formula, symmetry, case, measured, theory, remark, result
orthorhombic WO3, Pbcn, missing tungsten atom (VW), -, r2SCAN with HSE06 band edges, further charges may be stable, charge-state transition level (+2/+1) referenced to the VBM 1.35 eV; charge-state transition level (+2/+1) under the CBM 1.53 eV; charge-state transition level (+1/-1) referenced to the VBM 1.53 eV; charge-state transition level (+1/-1) under the CBM 1.35 eV; charge-state transition level (-1/-2) referenced to the VBM 1.89 eV; charge-state transition level (-1/-2) under the CBM 0.99 eV
tetragonal HfTiO4, I41/a, fluorine-for-oxygen substitution (FO), -, HSE, further charges may be stable, charge-state transition level (+1/0) referenced to the VBM 3.71 eV; charge-state transition level (+1/0) under the CBM 1.26 eV
orthorhombic Y3TaO7, C2221, "tantalum-on-yttrium antisite defect (TaY), site 8c at 0.23 0.27 0.26", -, HSE, further charges may be stable, charge-state transition level (+2/0) referenced to the VBM 3.91 eV; charge-state transition level (+2/0) under the CBM 1.24 eV; charge-state transition level (0/-2) referenced to the VBM 4.32 eV; charge-state transition level (0/-2) under the CBM 0.83 eV; charge-state transition level (-2/-3) referenced to the VBM 4.33 eV; charge-state transition level (-2/-3) under the CBM 0.82 eV
trigonal ScTiSbO6, P-31c, missing antimony atom (VSb), -, DD-RSH-CAM, -, charge-state transition level (-2/-3) referenced to the VBM 3.09 eV; charge-state transition level (-2/-3) under the CBM 2.69 eV; charge-state transition level (-3/-5) referenced to the VBM 3.19 eV; charge-state transition level (-3/-5) under the CBM 2.59 eV
Na4MgTeO6, C2, Na on Mg's site, -, r2SCAN with HSE06 band edges, further charges may be stable, charge-state transition level (0/-1) referenced to the VBM 1.80 eV; charge-state transition level (0/-1) under the CBM 2.80 eV
wurtzite ZnO, P63mc, Cu on Zn's site, "ZnO (P63mc): defect level below the conduction band 0.17 eV (for Cu, acceptor, approximate), defect level below the conduction band 0.17 eV (for Cu, acceptor, admittance spectroscopy and photoluminescence)", PBE0, at or just beyond a band edge in HSE06, charge-state transition level (0/-1) referenced to the VBM 3.16 eV; charge-state transition level (0/-1) under the CBM 0.05 eV
trigonal Bi2Mg4O9, P-3c1, bismuth self-interstitial (Bi_i), -, HSE, further charges may be stable, charge-state transition level (+1/0) referenced to the VBM 2.81 eV; charge-state transition level (+1/0) under the CBM 0.04 eV
Ba3HfF10, Cmcm, interstitial Hf, -, HSE, -, charge-state transition level (+4/+2) referenced to the VBM 5.63 eV; charge-state transition level (+4/+2) under the CBM 3.32 eV; charge-state transition level (+2/+1) referenced to the VBM 6.75 eV; charge-state transition level (+2/+1) under the CBM 2.21 eV
monoclinic C4H5AgN2, P21/c, "oxygen-for-nitrogen substitution (ON), site 4e at 0.34 0.75 0.36", -, HSE, further charges may be stable, charge-state transition level (+1/-1) referenced to the VBM 2.60 eV; charge-state transition level (+1/-1) under the CBM 1.98 eV
olivine-type Mg2SnS4, -, "missing magnesium atom (VMg), site 4c at 0.23 0.25 0.5", -, r2SCAN with HSE06 band edges, further charges may be stable, charge-state transition level (+4/+2) referenced to the VBM 0.26 eV; charge-state transition level (+4/+2) under the CBM 2.98 eV; charge-state transition level (+2/0) referenced to the VBM 0.83 eV; charge-state transition level (+2/0) under the CBM 2.41 eV; charge-state transition level (0/-2) referenced to the VBM 1.33 eV; charge-state transition level (0/-2) under the CBM 1.91 eV
rhombohedral La6MoO12, R-3, lanthanum-on-molybdenum antisite defect (LaMo), -, HSE, further charges may be stable, charge-state transition level (-1/-3) referenced to the VBM 0.84 eV; charge-state transition level (-1/-3) under the CBM 2.88 eV
MgZn2Te3, Cc, "N on Te's site, site 4a at 0.37 0.41 0.11", -, r2SCAN+rVV10 with HSE06 band edges, -, charge-state transition level (0/-1) referenced to the VBM 0.08 eV; charge-state transition level (0/-1) under the CBM 2.51 eV
rhombohedral RbPt2S3, R-3m, missing sulfur atom (VS), -, DD-RSH-CAM, -, charge-state transition level (-1/-2) referenced to the VBM 2.46 eV; charge-state transition level (-1/-2) under the CBM 0.14 eV
hexagonal La2O3, -, strontium-nitrogen pair (SrLa–NO), -, PBE0, -, charge-state transition level (-1/-2) referenced to the VBM 2.92 eV
monoclinic TiSi2O6, C2/c, phosphorus-for-silicon substitution (PSi), -, DD-RSH-CAM, -, charge-state transition level (+1/0) referenced to the VBM 4.56 eV; charge-state transition level (+1/0) under the CBM 2.88 eV
amorphous Al50N50, -, "nitrogen self-interstitial (N_i), mean over sites", -, HSE, this method failed its lab check in oxides; a learned potential made the glass, charge-state transition level (+1/0) referenced to the VBM 1.01 eV; charge-state transition level (+1/0) under the CBM 2.51 eV; charge-state transition level (0/-1) referenced to the VBM 1.16 eV; charge-state transition level (0/-1) under the CBM 2.35 eV; charge-state transition level (-1/-2) referenced to the VBM 2.91 eV; charge-state transition level (-1/-2) under the CBM 0.60 eV